Y5Ru3 (P63/mcm, No. 193) / r²SCAN / cell volume V 370.6 Å³ / number of atoms in the cell 16
FeCu2Al4 (R-3m) / PBEsol / unit cell volume (hexagonal axes) 286.2 Å³ / number of formula units Z 3 / volume per atom 13.63 Å³
Hf2Pd2Au (Cmcm, No. 63) / PBEsol / unit cell volume 350.5 Å³ / number of atoms in the cell 20
Cs3Au5Te4 (C2/m, No. 12) / r²SCAN+rVV10 / cell volume V (24 atoms) 927.4 Å³
Ba3Hf4O11 (Cmmm, No. 65) / PBE / conventional cell volume (36 atoms) 528.1 Å³
V3O7 (C2/c) / r²SCAN+U / unit-cell volume (Z = 12) 1469 Å³ / volume per atom 12.24 Å³
V3Ga2 (P4/mbm, No. 127) / PBEsol / unit cell volume 137.6 Å³ / number of formula units Z 2
Mo4Cr3WMn4Al4 (P-43m, No. 215) / SevenNet-0 (machine-learned potential) / cell volume (Z = 1) 218.1 Å³
Hg3S2Te (P3m1, No. 156) / SevenNet-0 (machine-learned potential) / unit cell volume (6 atoms) 181.3 Å³
Ba3IrN3 (P63/m, No. 176) / r²SCAN / unit cell volume (Z = 2) 319.3 Å³
AuIn2Te4 (P3m1) / r²SCAN+rVV10 / unit-cell volume 229.8 Å³ / number of atoms in the cell 7 / volume per atom 32.83 Å³
FeGe4S2Te3 (Cm, No. 8) / SevenNet-l3i5 (machine-learned potential) / volume of the conventional unit cell (Z = 2) 448.8 Å³ / volume per atom 22.44 Å³
willemite-type zinc orthogermanate / rev-vdW-DF2 / unit cell volume (hexagonal axes, Z = 18) 1707 Å³ / volume per atom 13.55 Å³
BiGaF6 (R-3, No. 148) / r²SCAN / unit-cell volume (hexagonal axes, 24 atoms) 269.8 Å³
LaLuSe3 (Cmcm) / rev-vdW-DF2 / cell volume V (20 atoms) 528.2 Å³
Li2Ca2P6O18·8H2O (P-1, No. 2) / r²SCAN+rVV10 / volume of the conventional unit cell 513.2 Å³ / number of atoms in the cell 52